[r2SCAN+SOC] orthorhombic Sr2IrPtCN (F222, orthorhombic) (remark: doubtful: the cell and its end members may not have kept one structure): mixing enthalpy with respect to Pmmm Sr2IrPtN2 and Pmmm Sr2IrPtC2 = -52.03 meV per atom